First-principles data

MoPt2-type Pt2V / PET-OMat-S (machine-learned potential) / volume of the conventional unit cell 88.20 Å³ / number of formula units Z 2 / volume per atom 14.70 Å³